Simulation summary

## Mn(N2H4)(SO4) (space group Pccn)
r²SCAN results
remark: without LO-TO splitting
highest phonon wavenumber at q = 0 (without LO–TO splitting): 3496 cm⁻¹

## Hf₄AuC₂Sb (space group P6̄m2), 121Sb Mössbauer effect
r²SCAN results
Sb IS vs. InSb: 0.32 mm/s
signed quadrupole coupling constant (QCC) of Sb: 9.22 mm/s
EFG V_zz (Sb): -21.0 ×10²¹ V/m²
η_Q(Sb): 0.00

## La₄N₂Se₃ (space group C2/c), nitrogen monovacancy (V_N)
r2SCAN+rVV10 with HSE06 band edges results
remark: further charges may be stable
emission linewidth at 300 K for electron capture by the +3 charge state: 0.39 eV

## Ba₂Sr₂Cu (space group P4/mmm)
HSE results
calculated electronic band gap: 0.00 eV

## Al2SeSH2 (space group P1)
HSE06+D3(BJ) results
remark: doubtful: the cell isn't fully relaxed
formation energy: -0.59 eV/atom

## Sr2BiScO6 (space group P21/c), Mn on Sc's site
r2SCAN with HSE06 band edges results
remark: further charges may be stable
ZPL position for hole capture by a center of charge 0: 2.36 eV
Franck-Condon shift d_FC for capture of a hole by a center of charge 0: 0.66 eV
average vibrational quantum for hole capture by a center of charge 0: 67 meV
Huang–Rhys factor (lower bound) for hole capture in the 0 charge state: 9.8
E_em (radiative h⁺ capture, initial charge 0): 1.70 eV

## NaEr(PO4)F (space group C2/m), at 300 K
r²SCAN results
lattice thermal conductivity along the a axis: 2.1 W/mK
phonon thermal conductivity along b: 2.0 W/mK
κ_L along c: 1.9 W/mK

## NaPO₃ (space group P1̄)
r²SCAN results
electron effective mass along the a axis: 0.50 m_e
electron effective mass at 11° from [011̄]: 0.54 m_e
electron effective mass at 11° from [011]: 0.58 m_e